{"compound": "pyrite-type PtAs2", "system": "neutral As-site vacancy (VAs)", "method": "r²SCAN+rVV10", "vacancy formation energy of the most electronegative element [eV]": 3.68, "total magnetic moment difference (cell with one vacancy minus perfect cell) [μ_B]": 0.00}